Computed values

tetragonal LiCuPdF6 (space group P42nm, #102) by r2SCAN meta-GGA → formation energy -2.0 eV/atom
orthorhombic BaSeI (space group Immm, #71) by TPSS → formation energy -1.8 eV/atom
triclinic C6H9N7O3 (space group P-1, #2) by r2SCAN+rVV10 → hole effective mass at 12° from the a axis 1.8 m_0, effective mass of holes at 12° to the ac-plane normal 5.9 m_0, effective mass of holes at 3° to the ab-plane normal 42 m_0
trigonal NaCuCdF6 (space group P-31c, #163) by r2SCAN meta-GGA → distance to the convex hull 16 meV per atom, atomization energy per atom 3.51 eV/atom, mass per unit volume 4.35 g cm⁻³
Zr5ZnSb3 (space group P63/mcm) by r2SCAN meta-GGA → formation energy -0.8 eV/atom
tetragonal NaAlSiSe4 (space group I-4, #82) by vdW-DF2 → hole conductivity effective mass (directional harmonic mean) 1.559 m_0
HfWSi (space group Fmmm) by DFT (PBEsol) → lowest zone-center optical phonon frequency (negative if imaginary) 96.05 cm-1, dimensionless electron–phonon coupling λel-ph 0.522, electronic mean free path at T = 300 K 3.559 nm
La6Ge3S14 (space group P3) by r2SCAN meta-GGA → slope of Eg versus pressure -32.5 meV/GPa, calculated band gap volume deformation potential 2.08 eV, calculated aV (lowest direct gap) 1.15 eV, bulk modulus 64.0 GPa
tetragonal Ba3SiO5 (tribarium silicate) (space group I4/mcm, #140), Ba vacancy, site 8h at 0.18 0.68 0 by r2SCAN with HSE06 band edges (remark: further charges may be stable) → zero-phonon line energy E_ZPL for capture of an electron by the defect with charge -1 3.82 eV, reorganisation energy λ for electron capture by a centre of charge -1 0.87 eV, mean energy of the phonons coupled to electron capture by a center of charge -1 41 meV, lower bound on the Huang–Rhys factor S for electron capture in charge state -1 21.4, classical electron capture barrier for charge state -1 2.49 eV, peak photon energy emitted if electron capture by the -1 charge state is radiative 2.95 eV
rhombohedral La3YO6 (space group R-3, #148), at 300 K by r2SCAN meta-GGA → median mean free path of heat carriers 93 nm, median group velocity of heat-carrying phonons 2.6 km s⁻¹, median phonon scattering time for heat-carrying modes 28 ps
half-Heusler TiPdSn (space group F-43m), at 300 K by r2SCAN meta-GGA → cubic anharmonicity of the forces at classical thermal amplitudes as a percentage of the harmonic term 16, % of heat-carrying phonon scattering from 4ph processes 5, percentage contribution of tunneling to thermal conductivity 0.00
monoclinic InSb3STe5 (space group Cm, #8) by BEEF-vdW (remark: doubtful) → hole conductivity effective mass (directional harmonic mean) 0.319 m_0
rhombohedral Th3N4 (thorium(IV) nitride) (space group R-3m, #166) by HSE06 hybrid DFT → ε∞ 7.51, n 2.74, optical anisotropy Δn 0.086, electronic zero-frequency reflectivity R(0) 0.217, αe 19.4 Å³ per formula unit
monoclinic LuCu2O4 (space group C2/c, #15) by HSE06 hybrid DFT → calculated band-gap energy 1.8 eV
monoclinic AgVOF4 (space group P21/c, #14) by r2SCAN meta-GGA → nearest-neighbour bond length d(V–O) 1.59 Å, nearest-neighbour bond length d(V–F) 1.79 Å, nearest-neighbour bond length d(Ag–F) 2.34 Å
cubic Sc2GeSe4 (space group Fd-3m, #227), H at an interstitial site, in the growth that favours it most by r2SCAN+rVV10 with HSE06 band edges (remark: further charges may be stable) → formation energy (charge +1, Fermi level at VBM) 1.14 eV, formation energy (charge -1, Fermi level at VBM) 1.32 eV
tetragonal LaScMgGe2 (space group I-4m2, #119) by r2SCAN meta-GGA → Vzz(Ge) -9.92 ×10²¹ V/m², EFG asymmetry (Ge) 0.88, absolute value of the nuclear quadrupole coupling constant of germanium 47.0 MHz, highest ν_NQR(Ge) 7.32 MHz
orthorhombic MgNi2In2 (space group Pmmn, #59) by r2SCAN meta-GGA → spectral extent of optical hyperbolicity 0.00 eV, average interband contribution to Im(ε) in the 800–2500 nm range 24
tetragonal Tl4Mn3Cl10 (space group I4/mmm, #139) by HSE06 hybrid DFT → max. abs. magnetic moment per Mn atom (within atomic spheres) 4.43 μ_B
monoclinic aluminum niobate (space group C2/m, #12), -0.75% uniaxial strain along [010] by evGW0@PBEsol → calculated band-gap energy 6.2 eV
monoclinic Y4BiSb2Se (space group P2/m, #10) by r2SCAN+rVV10 → average Bader volume per Y atom 16.9 Å³, average Bader volume per Bi atom 42.5 Å³, average Bader volume per Sb atom 41.6 Å³, average Bader volume per Se atom 35.3 Å³
tetragonal SrPt2Ga2 (space group I4/mmm, #139) by r2SCAN meta-GGA → reflectance (λ = 450 nm) 46 %, reflectance (λ = 550 nm) 61 %, reflectance (λ = 633 nm) 69 %, reflectance (λ = 650 nm) 70 %
tetragonal MgBeSi2As4 (space group I-4, #82), at 300 K by r2SCAN meta-GGA → a-axis κph within one 100 nm crystallite 12 W m-1 K-1, κL along b in a single 100 nm grain 12 W m-1 K-1, c-axis lattice thermal conductivity of a single 100 nm grain 10 W m-1 K-1
HfZr2Ir (space group I-42m) by r2SCAN meta-GGA → average Bader charge of Hf 0.83 e, average Bader charge of Zr 0.97 e, average Bader charge of Ir -2.77 e
SnS2 (space group R-3m), F on S's site, site 6c at 0 0 0.14, in the growth that favours it most by r2SCAN+rVV10 with HSE06 band edges (remark: further charges may be stable) → defect formation enthalpy with the Fermi energy at midgap 0.18 eV
BaAuSi (space group P213) by r2SCAN meta-GGA → average Bader charge of Ba 1.26 e, average Bader charge of Au -1.28 e, average Bader charge of Si 0.02 e
Fr4US5 (space group I4) by r2SCAN shifted to the HSE06 gap + SOC → calculated offset of the absorption onset above the band gap 0.10 eV, E_onset (direct absorption, α = 10/μm) 2.78 eV, direct absorption coefficient at 589 nm 3.3 per μm, ideal PCE at 0.5 μm absorber thickness (direct transitions only) 17.7 %
rhombohedral K2YGaBr6 (space group R3, #146) by r2SCAN+rVV10 → electron band mass 1.10 m_0
BiScNpO6 (space group P-31c) by r2SCAN meta-GGA → nearest-neighbour bond length d(Np–O) 2.07 Å, nearest-neighbour bond length d(Sc–O) 2.11 Å, nearest-neighbour bond length d(Bi–O) 2.39 Å
LaNCl3 (space group P-1) by r2SCAN+rVV10 → Vzz(La) -1.52 ×10²¹ V/m², EFG asymmetry (La) 0.49, absolute value of the nuclear quadrupole coupling constant of lanthanum 7.55 MHz, highest ν_NQR(La) 1.58 MHz, Vzz(N) -11.5 ×10²¹ V/m², EFG asymmetry (N) 0.01
monoclinic ZrPt2S6 (space group C2/m, #12), -0.5% uniaxial strain along [010] by rev-vdW-DF2 → strain energy 0.255 meV per atom, stress along the uniaxial loading direction (positive for tension) -0.773 GPa
rhombohedral Ca3Ni2Al7 (space group R-3m, #166) by r2SCAN meta-GGA → imaginary part of the dielectric constant due to interband transitions at 0.5 eV 81, imaginary part of the dielectric constant due to interband transitions at 0.75 eV 45, imaginary part of the dielectric constant due to interband transitions at 1 eV 34, imaginary part of the dielectric constant due to interband transitions at 1.25 eV 26, imaginary part of the dielectric constant due to interband transitions at 1.5 eV 19, imaginary part of the dielectric constant due to interband transitions at 2 eV 14